Within GGA-PBEsol, Nb₃Au₂ [I4/mmm] (-1% (001) biaxial strain) is found to have a DOS near EF (about ±0.2 eV) of 0.686 states/eV per atom, a strain energy of 3.301 meV atom⁻¹ and an avg. in-plane stress (+ = tension) of -2.943 GPa.

Hf₂Zr [Cmcm] was studied in r²SCAN, where its Vzz at the Zr nucleus equals 4.85 ×10²¹ V/m², its EFG asymmetry parameter η at the Zr site equals 0.13, its unsigned quadrupole coupling constant (QCC) of Zr equals 20.6 MHz and its frequency of the uppermost Zr NQR line equals 6.17 MHz.

V2O5 [Pnma] was studied in r2SCAN+rVV10, where its elastic tensor component C11 equals 109 GPa, its elastic tensor component C12 equals 53.9 GPa, its elastic tensor component C13 equals 16.3 GPa, its elastic tensor component C22 equals 217 GPa, its elastic tensor component C23 equals 24.9 GPa and its elastic tensor component C33 equals 53.7 GPa.

Within r²SCAN, PrNiIn [P6̄2m] is found to have a V/N of 21.8 Å³/atom.

Within DFT-LDA, PuMg₂ [Fd3̄m] is found to have a magnetic moment of 2.00 μB per atom.

Within r²SCAN, B₂AsBi [R3m] (uniaxial strain ε = +2% along [112̄0]) is found to have an average transverse strain of -0.298 %.

Within r²SCAN, ErIr₃B₂ [P6/mmm] is found to have an EFG asymmetry parameter η at the B site of 0.00.

Within AM05, ordered ZnS₀.₂₅Se₀.₇₅ [P4̄3m] (P = 4 GPa) is found to have a V/N of 21.1 Å³/atom.

K₆Si₂O₇ [P2₁/c] was studied in r2SCAN with HSE06 band edges (remark: only lower bounds), where its p-type Fermi-level pinning energy relative to the valence band maximum equals 0.45 eV and its n-type doping limit below the CBM equals 0.76 eV.

Ca₂Sn₃O₈ [C2/m] (for T = 300 K) was studied in r²SCAN, where its 50% quantile of the κL-weighted phonon frequency distribution equals 66 1/cm and its 90% quantile of the κL-weighted phonon frequency distribution equals 156 1/cm.

Va_Al⁰ in InGa₃Al₂As₆ [P1] (relative to the pure elements, supercell of 36 atoms) was studied in r2SCAN+D3(BJ), where its E_f equals 4.35 eV.

Within r²SCAN, Ca₂Mg [Cmcm] is found to have a ρ × λ (worst axis) of 19.0 ×10⁻¹⁶ Ω m² and a current spin polarisation P of 0.0 %.

Within r2SCAN+rVV10, Nd₃Au₃Bi₄ [I4̄3d] is found to have a first-neighbor distance r(Au–Bi) of 2.88 Å and a first-neighbor distance r(Nd–Au) of 3.13 Å.

Co₂MnSi(111) on Ti₂AlN(0001) was studied in r2SCAN+rVV10, where its ideal work of separation (W_sep) equals 4.88 J m⁻², its shortest film–substrate distance equals 2.11 Å and its contact potential equals -0.96 eV.

Within r2SCAN+U+rVV10, VHCl₄ [C2/c] is found to have an electron effective mass m* of 13.00 m_0.

Within r2SCAN+rVV10, a randomly mixed alloy of HgₓPd₁₋ₓSe (x = 0.633) [F4̄3m] (remark: The cell didn't keep the structure that is given, since its atoms moved up to 1.7 Å from their sites and it was strained by 10%, so its values are those of a distorted form) is found to have a ΔH_mix of 29.6 meV atom⁻¹, a regular-solution interaction parameter of 0.255 eV per shared site, a mass density of 8.30 g/cm^3 and a deviation from Vegard's law, (V − V_Vegard)/V_Vegard of -5.7 %.

Within r²SCAN, SrV4S8 [R3m] is found to have a V/N of 20.0 Å³/atom.

Within r²SCAN, Sc₄IrPd₂Zn [R3̄m] is found to have a ρ × λ (worst axis) of 13.0 ×10⁻¹⁶ Ω m².

Within r²SCAN, ScIr₄ZnGa₂ [P4/mmm] is found to have a shear modulus of 103 GPa, a modulus of elasticity of 269 GPa, a lateral contraction ratio ν of 0.30, a mass density of 14.8 g/cm^3, a bulk modulus of elasticity of 227 GPa and a universal anisotropy of 0.07.

ErZrCo₂ [Fm3̄m] (+1.5% (110) biaxial strain) was studied in r²SCAN, where its magnetic moment equals 1.06 μB per atom.

Within HSE, C₁₄H₁₈Br₄GeN₂ [C2/m] is found to have a computed bandgap energy of 2.94 eV.

Within r²SCAN, ruthenium-99 Mössbauer spectra of Sc₈RuAg₂ [C2/m] is found to have a Ru isomer shift δ (vs. Ru metal) of 0.20 mm/s, a ruthenium nuclear quadrupole coupling e²Qq of -0.70 mm/s, a Vzz at the Ru nucleus of -8.99 ×10²¹ V/m² and an EFG asymmetry parameter η at the Ru site of 0.40.

Within r2SCAN+rVV10, C₂₆H₂₂CuN₄O₁₀ [P1̄] is found to have a ⟨q_Bader⟩(N) of -0.48 e, a ⟨q_Bader⟩(H) of 0.14 e, a ⟨q_Bader⟩(Cu) of 1.22 e, a ⟨q_Bader⟩(C) of 0.27 e and a ⟨q_Bader⟩(O) of -0.94 e.

In₂BiTe [R3̄m] was studied in r²SCAN, where its highest phonon energy ħω_max equals 14 meV.